{"compound": "AgHf2", "space_group": "I4/mmm, no. 139", "method": "r²SCAN", "electron-phonon coupling parameter λ_ep": 0.20, "relative contribution of the three lowest phonon branches to λ [%]": 56, "superconducting critical temperature T_c [K]": 0.00, "superconducting critical temperature T_c (anisotropic calculation) [K]": 0.00, "γ (with electron-phonon mass enhancement) [mJ/(K² mol of formula units)]": 3.2, "N(E_F) for both spins [per eV per atom]": 0.37}
{"compound": "Mn2FeSn", "space_group": "F-43m", "method": "HSE03", "remark": "without LO-TO splitting", "top zone-centre optical mode [1/cm]": 198}
{"compound": "RuHfSc", "space_group": "Amm2, no. 38", "method": "r²SCAN", "volume-normalized absorption cross section of a small nanosphere in water (400–700 nm) [μm²/μm³]": 13, "volume-normalized absorption cross section of a small nanosphere in water (700–1350 nm) [μm²/μm³]": 4.8}
{"compound": "BaCa2Pt2", "space_group": "Cmc21", "method": "r²SCAN", "B_0 [GPa]": 47}
{"compound": "CrHf2N3", "space_group": "Immm, no. 71", "method": "r²SCAN", "cell parameter a [Å]": 3.126, "unit cell dimension b [Å]": 4.480, "c-axis length [Å]": 9.363, "mass density [g cm⁻³]": 11.42, "average nearest-neighbor distance [Å]": 2.172, "min. internuclear distance [Å]": 2.170}
{"compound": "HfRuIrAl", "space_group": "F-43m", "system": "holes", "method": "r²SCAN + spin-orbit coupling", "remark": "The undoped crystal's own electrons and holes change the coefficient by 10 μV/K or more up to 10¹⁹ per cm³ at 300 K, up to 10¹⁹ at 600 K and up to 10²⁰ at 900 K, and the second set's often at heavier doping and lower temperature too. Those values, of which some even have their sign reversed, hang on the gap, and on giving electrons and holes the same relaxation time. HSE06 gives these bands a gap of 0.49 eV", "thermoelectric power at 600 K and a carrier density of 1e+18 cm⁻³ [μV K⁻¹]": -24, "thermoelectric power at 600 K and a carrier density of 1e+19 cm⁻³ [μV K⁻¹]": 12, "thermoelectric power at 600 K and a carrier density of 1e+20 cm⁻³ [μV K⁻¹]": 96}
{"compound": "ZnAu2IrSc4", "space_group": "R-3m, no. 166", "method": "r²SCAN", "density of states at the Fermi level [per eV per atom]": 0.60}
{"compound": "Pd2RhMo", "space_group": "P4mm, no. 99", "method": "r²SCAN", "optical reflectivity R at 450 nm [%]": 69, "optical reflectivity R at 550 nm [%]": 67, "optical reflectivity R at 633 nm [%]": 68, "optical reflectivity R at 650 nm [%]": 68}
{"compound": "ScLaOSe2", "space_group": "P4/nmm, no. 129", "method": "PBEsol", "ΔH_f [eV/atom]": -2.4}
{"compound": "amorphous Si91Mg9 oxynitride with 27% N", "method": "r²SCAN with HSE06's shift", "remark": "a learned potential made the glass", "calculated Tauc gap [eV]": 5.35, "refractive index n at λ = 633 nm": 1.655}
{"compound": "V4SrO10", "space_group": "P-1, no. 2", "method": "r²SCAN+DMFT at 600 K with no U on the anions", "DMFT absorption onset (α = 5 μm⁻¹) in the insulating state [eV]": 1.1, "DMFT-calculated solar absorptivity at a film thickness of 200 nm [%]": 60, "α_DMFT(λ = 633 nm) [per μm]": 7.4, "DMFT-calculated reflectivity R at λ = 633 nm [%]": 15}
{"compound": "In7PAs6", "space_group": "R3m, no. 160", "method": "r²SCAN", "remark": "doubtful", "lattice thermal conductivity in the c direction at 300 K [W/mK]": 21.26}
{"compound": "a-Ga40O60 (at.%)", "system": "hydrogen at the oxygen position (H(O)), site-averaged", "method": "HSE06", "remark": "this method missed its lab check; a learned potential made the glass; only 1 of 6 sites gave a value", "E_vert(0→-1) referenced to the valence band maximum [eV]": 4.59, "unrelaxed charge transition level, energy below E_CBM, 0 → -1 in the 0 geometry [eV]": -0.92}
{"compound": "C15H12N4O2", "space_group": "P-1", "method": "r²SCAN+rVV10 shifted to the HSE06 gap", "calculated excess of the optical onset over the energy gap [eV]": 0.05, "direct optical absorption onset E_onset at 10 μm⁻¹ [eV]": 2.95, "589 nm absorption coefficient due to k-conserving transitions [per μm]": 0.00, "ideal PCE at 0.5 μm absorber thickness (direct transitions only) [%]": 5.2}
{"compound": "CuBi2Cs4Cl12", "space_group": "C2/m, no. 12", "method": "r²SCAN+U+rVV10", "magnetic transition temperature from mean-field theory (MFT) [K]": 66, "asymptotic Curie temperature [K]": -65, "spin wave (SW) bandwidth W_SW [meV]": 35, "spin-wave velocity v_sw (maximum) [km/s]": 38}
{"compound": "GaBiSr2S5", "space_group": "Cmc21, no. 36", "method": "r²SCAN+rVV10", "electron band mass [m_0]": 0.34}
{"compound": "Nb3AgO8", "space_group": "Ibam, no. 72", "system": "silver vacancy (V(Ag)), in equilibrium with the host's decomposition products", "method": "r²SCAN with HSE06 band edges", "remark": "further charges may be stable", "formation energy (charge -1, Fermi level at VBM) [eV]": 1.78}
{"compound": "film of LaSb(100) on hexagonal CdS(10-10)", "method": "r²SCAN+rVV10", "minimum atom–atom distance between film and substrate [Å]": 2.88, "dipole potential step across the interface [eV]": -0.97}
{"compound": "ZnCoSc2", "space_group": "Cmcm, no. 63", "method": "r²SCAN", "absorptive part ε_2 of the interband dielectric function averaged from 800 to 2500 nm": 23}
{"compound": "SnUK2Se4", "space_group": "P2/m, no. 10", "method": "r²SCAN+rVV10 shifted to the HSE06 gap", "refractive index n for 589 nm light polarised normal to (001)": 2.49, "refractive index at 589 nm for light polarized along b": 3.17, "refractive index along the a axis at 589 nm": 3.21}
{"compound": "Y3AlC", "space_group": "Pm-3m", "method": "HSE06 + spin-orbit coupling", "undoped Seebeck coefficient α at 300 K (scattering rate ∝ DOS) [μV K⁻¹]": 14, "undoped Seebeck coefficient α at 600 K (scattering rate ∝ DOS) [μV K⁻¹]": 12, "undoped Seebeck coefficient α at 900 K (scattering rate ∝ DOS) [μV K⁻¹]": 0}
{"compound": "amorphous In57Ga43 oxide", "method": "r²SCAN with HSE06's shift", "remark": "a learned potential made the glass", "refractive index n at λ = 633 nm": 2.025}
{"compound": "NiCoHf4As2", "space_group": "Pm, no. 6", "method": "r²SCAN", "calculated E_g (with SOC) [eV]": 0.00}
{"compound": "Ca2Ni7AlP3", "space_group": "I-4m2", "method": "r²SCAN", "unscreened Drude plasma energy [eV]": 3.51, "lowest unscreened intraband plasma energy over electric-field directions [eV]": 1.09, "energy of the lowest plasmon mode [eV]": 17.12, "localized surface plasmon resonance quality factor −ε_1/ε_2 at 633 nm": 0.31, "solar absorptance α_s (opaque) [%]": 43, "daylight transmission at 10 nm thickness [%]": 31}